Computed values

Calculations on HfIr2Yb in P4/mmm, No. 123 with DFT (r2SCAN) yield a D(EF) with spin-orbit interaction of 1.39 per eV per atom. With r2SCAN+rVV10, we obtain for CaSe (100) on tetragonal BaTiO3 (110) a work of interfacial separation of 0.809 J/m2, a shortest nearest-neighbor distance across the interface of 2.25 angstrom and an interface dipole Δ of 0.523 eV. With r2SCAN+U, we obtain for KWF5 in C2/c a Bader volume averaged over K sites of 19.8 Å^3, a Bader volume averaged over W sites of 11.7 Å^3 and a Bader volume averaged over F sites of 16.9 Å^3. With DFT (r2SCAN), we obtain for Cu2O2Sr in I41/amd, No. 141 (-1.6% uniaxial strain along [110]) (remark: without LO-TO splitting) a highest Γ-point phonon frequency of 609 1/cm. With hybrid DFT (HSE06), we obtain for NScZr in P-6m2, No. 187 (-1.5% biaxial strain in the (11-20) plane) (remark: without LO-TO splitting) a highest Γ-point phonon frequency of 587 1/cm. Calculations on Cr2MgPd8 in C2/m, No. 12 with DFT (r2SCAN) yield an elastic stiffness C44 of 84.2 GPa, an elastic stiffness C55 of 41.7 GPa, an elastic stiffness C66 of 83.8 GPa, an elastic stiffness C15 of -16.1 GPa, an elastic stiffness C25 of 2.6 GPa and an elastic stiffness C35 of 18.5 GPa. Calculations on Mg2PRh3 in R-3m, No. 166 with DFT (r2SCAN) yield a real permittivity ε′ at 633 nm of -0.22 and an imaginary part of the relative permittivity at 633 nm of 26. With r2SCAN with HSE06 band edges, we obtain for Li incorporated on the Mg sublattice in B2MgO6Sn in R-3, No. 148 (remark: further charges may be stable) a (0/−) defect level above the top of the valence band of 1.47 eV and a (0/−) defect level below the bottom of the conduction band of 4.37 eV.